Computed values

We ran r²SCAN+rVV10 on C12H8N4O (Fdd2) and found that its electron effective mass m_n* (density of states) is 11 mₑ, its effective density of states in the conduction band at 300 K is 9.2e+20 per cm³, its CB1–CB2 separation is 0.00 eV, its effective hole mass is 14 mₑ, its hole DOS mass m_dh is 13 mₑ and its effective DOS N_v (T = 300 K) is 1.2e+21 per cm³.

When C4H12O14P2Zn (P-1) is calculated with r²SCAN+rVV10, the single-axis rms displacement u_rms (Zn, 0 K) is 0.046 Å, the single-axis rms displacement u_rms (H, 0 K) is 0.134 Å, the single-axis rms displacement u_rms (C, 0 K) is 0.064 Å, the single-axis rms displacement u_rms (P, 0 K) is 0.045 Å and the single-axis rms displacement u_rms (O, 0 K) is 0.070 Å.

We ran r²SCAN+rVV10 on the (010) surface of Bi3InS6 (Cmc21) (ending in 2 S over S and 3 Bi) and found that its surface formation energy is 0.52 J m-2.

When Sc3Ru3Ge2P (P-62m) is calculated with r2SCAN meta-GGA, the abs. cross section per particle volume (small sphere in water, 400–700 nm) is 11 μm²/μm³ and the abs. cross section per particle volume (small sphere in water, 700–1350 nm) is 4.3 μm²/μm³.

When 1T-NiTe2 is calculated with rVV10 (remark: without LO-TO splitting), the ω_max(Γ) is 204 cm-1.

We ran r2SCAN meta-GGA on Ir3Ge7-type Mo3Sb7 and found that its atomic volume is 22.3 A^3/atom.

When Ba7Pd4Pt (Cm) is calculated with r2SCAN meta-GGA, the elastic stiffness constant C44 is 5.3 GPa, the elastic stiffness constant C55 is 10.7 GPa, the elastic stiffness constant C66 is 16.0 GPa, the elastic stiffness constant C15 is -0.9 GPa, the elastic stiffness constant C25 is 0.3 GPa and the elastic stiffness constant C35 is 0.8 GPa.

When PtPdAcO6 (P-31c) is calculated with r2SCAN meta-GGA, the net magnetization is 0.086 T and the spin polarization ratio at the Fermi level is -78 %.

When UTlCsBr6 (P-31c) is calculated with r²SCAN+U shifted to the HSE06 gap, the ordinary index n_o at 589 nm (E ⊥ c) is 1.78 and the refractive index n in the crystallographic c direction at λ = 589 nm is 1.73.

We ran r²SCAN+U on CrLi2Cl4 (C2/m) and found that its T_N is 7.2 K, its molecular-field ordering temperature is 34 K, its Weiss temperature θ_W is -30 K, its width of the magnon spectrum is 5.1 meV, its maximum magnon velocity v_max is 2.6 km s⁻¹ and its lowest spin-wave speed c_min is 0.21 km s⁻¹.

We ran vdW-DF2 on B1 LiBr and found that its shear modulus (isotropic average) is 14.7 GPa, its E_iso is 37.1 GPa, its aggregate Poisson's ratio is 0.259, its C11 is 38.3 GPa, its C12 is 19.3 GPa and its C13 is 19.3 GPa. As measured, it has a shear modulus of 15.02 GPa (NaCl structure, polycrystal, 298 K, Voigt-Reuss-Hill average of single-crystal constants, from single-crystal elastic constants), a Young's modulus of 37.67 GPa (NaCl structure, polycrystal, 298 K, Voigt-Reuss-Hill average of single-crystal constants, from single-crystal elastic constants), a Poisson's ratio of 0.255 (NaCl structure, polycrystal, 298 K, Voigt-Reuss-Hill average of single-crystal constants, from single-crystal elastic constants), a C11 of 39.4 GPa (single crystal, 298 K) and a C12 of 18.8 GPa (rock salt, single crystal).

We ran TM on GeGaAsSe (P3m1) (remark: doubtful: it includes the strain energy of another functional's geometry) and found that its ΔH_f is -0.29 eV atom⁻¹.

We ran r2SCAN meta-GGA on OsK3N3 (Cmcm) and found that its average Bader charge of K is 0.82 e, its average Bader charge of Os is 1.26 e and its average Bader charge of N is -1.23 e.

We ran r²SCAN+rVV10 on RuLa3Te2 (I4/mmm) and found that its atomic volume is 31.6 A^3/atom.

We ran r2SCAN meta-GGA on K4H3F (Pm-3m) and found that its electron effective mass m_n* (density of states) is 0.53 mₑ, its effective density of states in the conduction band at 300 K is 9.6e+18 per cm³, its CB1–CB2 separation is 0.53 eV, its effective hole mass is 1.9 mₑ, its hole DOS mass m_dh is 4.3 mₑ and its effective DOS N_v (T = 300 K) is 2.2e+20 per cm³.

When CdGeIn4O8 (R3m) is calculated with DFT-LDA (remark: doubtful: the gap is so narrow that the bands may be inverted), the reciprocal of the direction-averaged inverse hole effective mass is 1.485 mₑ.